Within r2SCAN meta-GGA, monoclinic Na7(HPO4)2(PO4) [Pc, monoclinic] (remark: without LO-TO splitting) is found to have a highest optical phonon frequency at Γ of 3211 cm^-1. orthorhombic Sm3NbO7 [Ama2, orthorhombic] was studied in r2SCAN meta-GGA (remark: without LO-TO splitting), where its highest optical phonon frequency at Γ equals 828 cm^-1. Within r2SCAN meta-GGA, rhombohedral BaHf(BO3)2 [R-3, rhombohedral] (remark: without LO-TO splitting) is found to have a highest optical phonon frequency at Γ of 1263 cm^-1. Within r2SCAN meta-GGA, orthorhombic Cs2PoS2 [Immm, orthorhombic] (remark: without LO-TO splitting) is found to have a highest optical phonon frequency at Γ of 252 cm^-1.